Formula; Symmetry; Functional; Result
MoCl6; #162; HSE06+D3; unit-cell volume (7 atoms) 190.4 Å³
Ni2Ag3F7; #38; r2SCAN+U; "unit-cell volume 311.8 Å³; number of formula units Z 2"
HfPoSe4; P2/m; r2SCAN+rVV10; unit-cell volume (Z = 1) 165.7 Å³
M'-YTaO4; P2/c; GGA-PBE; unit-cell volume (Z = 2) 150.5 Å³
Y3SbP2; #164; r²SCAN; "unit-cell volume 150.1 Å³; number of formula units Z 1"
SrNiO3; P-3c1; r2SCAN+U; "unit-cell volume (30 atoms) 360.0 Å³; volume per atom 12.00 Å³"
Cu2OSe; #166; revPBE; unit-cell volume (hexagonal axes, Z = 3) 162.9 Å³
SnCs2I6 double perovskite; -; GGA-PBEsol; "unit-cell volume (Z = 4) 1543 Å³; volume per atom 42.86 Å³"
Bi2AgCuO4; #12; LDA; unit-cell volume (Z = 2) 271.3 Å³
WNa3KO5; #12; r²SCAN; "unit-cell volume 584.8 Å³; number of formula units Z 4"
TiNa2TeO6; #225; MACE-MPA-0 (machine-learned potential); "unit-cell volume 471.5 Å³; number of atoms in the cell 40; volume per atom 11.79 Å³"
Zn2Pt4Zr3; #12; r²SCAN; "unit-cell volume 317.2 Å³; number of atoms in the cell 18"
C22H14O3; P-1; r2SCAN+rVV10; unit-cell volume (Z = 2) 763.6 Å³
InAlO3; C2/m; r²SCAN; "unit-cell volume 235.6 Å³; number of formula units Z 4; volume per atom 11.78 Å³"
CoFeB; #46; PET-OMat-S (machine-learned potential); unit-cell volume (Z = 4) 106.5 Å³
AlCr5V6; #71; r²SCAN; "unit-cell volume 310.1 Å³; number of formula units Z 2"